Compound  Symmetry  Functional  Result
Mg₂Y Laves phase  -  r2SCAN meta-GGA  average Bader volume of Y 23.6 Å3; average Bader volume of Mg 25.4 Å3
La₄BBr₅  C2/m  r2SCAN+rVV10  average Bader volume of La 24.3 Å3; average Bader volume of B 25.4 Å3; average Bader volume of Br 38.4 Å3
PbCd₂Cs₄Ge  Amm2  r2SCAN meta-GGA  average Bader volume of Cs 44.5 Å3; average Bader volume of Cd 39.1 Å3; average Bader volume of Pb 56.2 Å3; average Bader volume of Ge 46.6 Å3
Ag₄Mg₃  R3̄  r2SCAN meta-GGA  average Bader volume of Mg 6.2 Å3; average Bader volume of Ag 26.6 Å3